With r2SCAN, we obtain for YMg$_2$Ni (Cmcm, orthorhombic) a perceptual lightness L* of 84, an a* of -1, a color parameter b* of -3 and a chroma (C*$_{ab}$) of 4.
Calculations on Ag$_2$GeSbTe$_4$ (P2/m, monoclinic) with r2SCAN+rVV10 yield a perceptual lightness L* of 84, an a* of -2, a color parameter b* of -6 and a chroma (C*$_{ab}$) of 7.
With r2SCAN, we obtain for NiPtGe2 (P21/m) a perceptual lightness L* of 77, an a* of -1, a color parameter b* of 1 and a chroma (C*$_{ab}$) of 1.
Calculations on La$_2$PtZn$_3$Ga$_4$ (P$\bar{4}$m2, tetragonal) with r2SCAN yield a perceptual lightness L* of 80, an a* of 0.00, a color parameter b* of 3 and a chroma (C*$_{ab}$) of 3.